Calculated properties

* LiTiRhAs (F-43m, no. 216): DFT-r2SCAN cell volume (16 atoms) 224.5 Å³
* Ca2BN2Cl (R-3m, no. 166): DFT-r2SCAN cell volume (hexagonal axes, 18 atoms) 315.7 Å³, volume per atom 17.54 Å³
* MnPt4Zn (P4/mmm, no. 123): PET-OMat-S (machine-learned potential) (remark: not the ground state) cell volume (Z = 1) 89.81 Å³
* KScZr2O6 (Imm2, no. 44): DFT-r2SCAN cell volume (20 atoms) 259.3 Å³
* rock-salt zirconium mononitride (Fm-3m, no. 225): DFT-PBE cell volume 97.11 Å³, number of atoms in the cell 8
* MgGa5Al (P4/mmm, no. 123): DFT-r2SCAN cell volume 128.4 Å³, number of formula units Z 1, volume per atom 18.34 Å³
* C2H5N3O4S2 (P212121, no. 19): r2SCAN+rVV10 cell volume 670.7 Å³, number of atoms in the cell 64
* strontium manganite (I4/mcm, no. 140): PET-OMat-S (machine-learned potential) cell volume (20 atoms) 233.3 Å³
* KPd2O3 (R-3m, no. 166): DFT-PBE cell volume (hexagonal axes, 36 atoms) 623.4 Å³, volume per atom 17.32 Å³
* CdSe (R-3m): BEEF-vdW (remark: doubtful: it relaxed to a cell whose proportions differ from the given one's by over 8%) cell volume (hexagonal axes, Z = 6) 454.5 Å³
* RbVCl6 (C2/m, no. 12): TM cell volume 440.4 Å³, number of atoms in the cell 16
* RbZn4P3 (P4/mmm, no. 123): r2SCAN+rVV10 cell volume 161.7 Å³, number of atoms in the cell 8, volume per atom 20.21 Å³
* beta-calcium metasilicate (P-1, no. 2): DFT-r2SCAN cell volume (Z = 6) 396.9 Å³
* NbTe2Se2 (C2/c, no. 15): r2SCAN+rVV10 cell volume (40 atoms) 1125 Å³
* RbK4Cl5 (I4/m, no. 87): r2SCAN+rVV10 cell volume 5603 Å³, number of formula units Z 16
* LaZnPTe (R-3m, no. 166): rev-vdW-DF2 cell volume (hexagonal axes, 24 atoms) 660.5 Å³
* NiAs-type IrSn: SevenNet-0 (machine-learned potential) cell volume 80.28 Å³, number of atoms in the cell 4
* Ni2CuAl (I-4m2, no. 119): DFT-r2SCAN cell volume (Z = 2) 90.49 Å³
* LiBaInP2 (P21/c, no. 14): DFT-PBE cell volume (Z = 4) 506.2 Å³
* Fe3Sc2Ga3S12 (P63, no. 173): DFT-r2SCAN cell volume 872.8 Å³, number of formula units Z 2
* Be3Mn4Si3O12S (P-43n): BEEF-vdW cell volume (46 atoms) 582.4 Å³
* Tl3OI (Pm-3m, no. 221): DFT-PBEsol cell volume (Z = 1) 142.1 Å³
* SrLuO4 (Cm, no. 8): DFT-HSE06 cell volume (Z = 2) 177.3 Å³
* MnIr3 (P63/mmc, no. 194): DFT-r2SCAN (remark: not the ground state) cell volume (8 atoms) 111.3 Å³
* delta′-niobium mononitride: DFT-PBE cell volume 42.98 Å³, number of formula units Z 2
* SnGe3Te4 (Cm): PET-MAD-S 1.6 (machine-learned potential) cell volume (16 atoms) 467.4 Å³
* Hg6SeTe5 (P3m1, no. 156): MACE-MPA-0 (machine-learned potential) cell volume 432.9 Å³, number of formula units Z 1
* Pb8Si7C (R3m): DFT-PBEsol cell volume (hexagonal axes, 48 atoms) 1346 Å³
* LaYCuSi3 (Fmmm): DFT-r2SCAN cell volume (Z = 8) 964.3 Å³
* Ge2BiSb3Se8 (C222, no. 21): DFT-r2SCAN cell volume 742.8 Å³, number of atoms in the cell 28, volume per atom 26.53 Å³
* In4SiO8 (C2/m, no. 12): DFT-PBEsol cell volume (Z = 2) 337.5 Å³
* ordered PbS0.25Se0.5Te0.25 (P4/mmm, no. 123): MACE-MPA-0 (machine-learned potential) cell volume (8 atoms) 247.6 Å³